Simulation summary

Compound; Symmetry; Theory; Remark; Bulk over shear modulus; Longitudinal sound speed [km/s]; Transverse sound speed [km/s]; Mean sound speed [km/s]; Debye temperature [K]; Minimum lattice thermal conductivity [W/(m K)]
cubic HgTl; Pm-3m; r2SCAN meta-GGA; metallic, and in good metals electrons carry most of the heat; 26.5; 1.65; 0.31; 0.36; 35; 0.14
PtSeS; C2/m; r2SCAN+rVV10; -; 1.88; 3.10; 1.73; 1.93; 207; 0.47
tetragonal Ag2Au9In; P4/mmm; r2SCAN meta-GGA; metallic, and in good metals electrons carry most of the heat; 7.80; 3.12; 1.03; 1.17; 134; 0.42
Ti2CoIr; P4/mmm; r2SCAN meta-GGA; metallic, and in good metals electrons carry most of the heat; 2.02; 5.76; 3.15; 3.51; 433; 1.1
VMoB3; Cmcm; r2SCAN meta-GGA; metallic, and in good metals electrons carry most of the heat; 1.35; 9.51; 5.80; 6.41; 924; 2.8
tetragonal ScCrPd4Ga2; P4/mmm; r2SCAN meta-GGA; metallic, and in good metals electrons carry most of the heat; 3.33; 4.77; 2.21; 2.49; 299; 0.83
tetragonal NaAg4F5; I4/m; r2SCAN meta-GGA; -; 4.68; 3.57; 1.46; 1.65; 205; 0.63
cubic CaScRh4; F-43m; r2SCAN meta-GGA; metallic, and in good metals electrons carry most of the heat; 2.56; 5.49; 2.78; 3.12; 363; 0.94